First-principles data

cubic Pb2ScNbO6 in Fm-3m was studied in DFT-LDA, where its me* equals 0.26 m_0.

Within r2SCAN meta-GGA, α-sodium disilicate is found to have a me* of 0.51 m_0.

Within DFT (PBEsol), Zn₇HgS₆Se₂ in P3m1 is found to have a me* of 0.14 m_0.

Al₄InAs₃Sb₂ in Cm was studied in DFT (PBEsol), where its me* equals 0.08 m_0.

FrCu3O2 in P-3m1 was studied in r2SCAN meta-GGA, where its me* equals 1.10 m_0.

C₈H₂₀F₄O₄Te in P2₁ was studied in r2SCAN+rVV10, where its me* equals 28.00 m_0.

Within HSE06+D3(BJ), HfSe₂IBr in C2 is found to have a me* of 0.59 m_0.

27R-silicon carbide was studied in GFN1-xTB (tight binding), where its me* equals 0.58 m_0. In experiments on SiC (α, wurtzite, P63mc), the electron mass is 0.6 m_e.

WLu₂Y₄O₁₂ in P1̄ was studied in DFT (PBEsol) (remark: doubtful), where its me* equals 3.93 m_0.

UPbLiS₄ in Imma was studied in r2SCAN meta-GGA, where its me* equals 8.30 m_0.

Cd₂Ge₂AsP₃ in C2 was studied in HISS, where its me* equals 0.11 m_0.

Within DFT (PBEsol), BaSrSeTe in R3m is found to have a me* of 0.36 m_0.

TlK₂CsCl₄ in P2/m was studied in OFR2, where its me* equals 0.70 m_0.

Au₂MgF₈ in C2/m was studied in r2SCAN+rVV10, where its me* equals 1.30 m_0.

K2AcBiSe4 in P2/m was studied in r2SCAN-L (remark: doubtful), where its me* equals 0.34 m_0.

Within r2SCAN+rVV10, Si₃CCl₈ in P1̄ is found to have a me* of 1.70 m_0.

RhAlF₆ in R3̄ was studied in DFT (PBEsol), where its me* equals 4.60 m_0.

Within r2SCAN+SOC, Cd₃Mg₂Se₂Te₃ in Cm is found to have a me* of 0.14 m_0.

Within r2SCAN meta-GGA, Mg₂RbCsCl₆ in Fm3̄m is found to have a me* of 0.38 m_0.

high-temperature barium metasilicate (at a pressure of 3 GPa) was studied in r2SCAN meta-GGA, where its me* equals 0.43 m_0.

Within r2SCAN+rVV10, MnS₂ (manganese disulfide) in R3̄m is found to have a me* of 1.00 m_0.

Within r2SCAN+rVV10, CuNa₃Cl₆ in R3̄m is found to have a me* of 0.90 m_0.

Within r2SCAN+U, LiPbCrCl6 in P-31c is found to have a me* of 2.70 m_0.

Within HSE06 without spin-orbit coupling, over all directions, Bi₃SbO₇ in P1̄ (carriers: electrons) is found to have a me* of 0.80 m_0.

Within HISS, a freestanding sheet of ordered HfS₁.₄Se₀.₆ in Cm (thickness 1 layer) (remark: doubtful) is found to have a me* of 0.41 m_0.

Within r2SCAN+rVV10, IrAsCl₂ in P3m1 is found to have a me* of 0.68 m_0.

InAlSc₂S₆ in Cm was studied in r2SCAN+D3(BJ), where its me* equals 0.56 m_0.

AuRb₄OBr in I4mm was studied in r2SCAN+rVV10, where its me* equals 0.73 m_0.

Within r2SCAN+rVV10, C10H12N2O6SZn in C2/c is found to have a me* of 31.00 m_0.

Within r2SCAN+D3(BJ), C₆H₄ClN₃ in P1̄ (at a pressure of 1.5 GPa) is found to have a me* of 3.20 m_0.

RbUS3 in Pm-3m was studied in r2SCAN+rVV10, where its me* equals 3.50 m_0.

Within r2SCAN+rVV10, Rb₂Se₂ in P6̄2m is found to have a me* of 0.42 m_0.